Simulation summary

DFT (r2SCAN) run on Sc2ZnAl2 [C2/m] finished: formation energy from the elements = -0.43 eV/atom
r2SCAN+rVV10 run on K2ScPaSe4 [P2/m] finished: formation energy from the elements = -1.71 eV/atom